We ran r2SCAN on BrH5Sr3 (Cmcm) and found that its cell volume V (Z = 4) is 622.8 Å³.
When CHf2N3Nb2 (P2/m) is calculated with PET-OMat-S (machine-learned potential), the cell volume V is 91.89 Å³ and the number of formula units Z is 1.
When BeCu2SiS4 (I-4) is calculated with LDA, the cell volume V is 252.4 Å³, the number of atoms in the cell is 16 and the volume per atom is 15.78 Å³.
When CoPd2RuSi2 (P-4m2) is calculated with HSE06 (remark: doubtful), the cell volume V (6 atoms) is 81.97 Å³.
When CoFeMnNi (Pmmm) is calculated with PBEsol, the cell volume V (4 atoms) is 45.52 Å³ and the volume per atom is 11.38 Å³.
We ran B1WC on Ga2ScAlO6 (R3) and found that its cell volume V (hexagonal axes, Z = 3) is 292.1 Å³.
When Hf2N3Nb (I4/mmm) is calculated with PBEsol, the cell volume V (12 atoms) is 132.9 Å³.
When Co3In (P4/nmm) is calculated with r2SCAN, the cell volume V (16 atoms) is 225.1 Å³.
When Au2O3V (C2/c) is calculated with PBE+U, the cell volume V is 757.0 Å³, the number of formula units Z is 8 and the volume per atom is 15.77 Å³.
When AgCuSn (F-43m) is calculated with PET-MAD-S 1.6 (machine-learned potential), the cell volume V (Z = 4) is 230.5 Å³ and the volume per atom is 19.21 Å³.
We ran r2SCAN+rVV10 on In6AsP5 (P3m1) and found that its cell volume V (12 atoms) is 310.9 Å³.
We ran r2SCAN on MoNb6Ru5 (Immm) and found that its cell volume V (Z = 2) is 381.4 Å³.
When ZrTi3N4 (Cmmm) is calculated with r2SCAN, the cell volume V (16 atoms) is 162.6 Å³.
When TaCu3 (Fm-3m) is calculated with r2SCAN+rVV10, the cell volume V (16 atoms) is 205.9 Å³.
We ran r2SCAN on Mo2Si2Zn (P4/mbm) and found that its cell volume V (Z = 2) is 139.4 Å³.
We ran r2SCAN on CoLa2Si2 (C2/m) and found that its cell volume V is 445.3 Å³ and its number of formula units Z is 4.
We ran SevenNet-l3i5 (machine-learned potential) on geversite (platinum diantimonide) and found that its cell volume V is 281.2 Å³ and its number of atoms in the cell is 12.
When Ac3Cs3Se8Th (R-3m) is calculated with r2SCAN+rVV10, the cell volume V (hexagonal axes, Z = 3) is 1794 Å³.
When Co2IY2 (Cmmm) is calculated with r2SCAN, the cell volume V (Z = 2) is 232.8 Å³.
We ran r2SCAN on Al15NiO32Sn8 (P1) and found that its cell volume V (56 atoms) is 789.0 Å³ and its volume per atom is 14.09 Å³.
We ran PBEsol on Sr2EuAl (P4mm) and found that its cell volume V (Z = 1) is 149.0 Å³.
We ran PBEsol on MnHgSSe (P3m1) and found that its cell volume V (Z = 1) is 99.71 Å³.
When CuSi4ZnZr2 (P-4m2) is calculated with PET-OMAD-S (machine-learned potential), the cell volume V (Z = 1) is 122.7 Å³.
We ran r2SCAN+rVV10 on AgAsRb2 (Cmcm) and found that its cell volume V (Z = 4) is 513.0 Å³.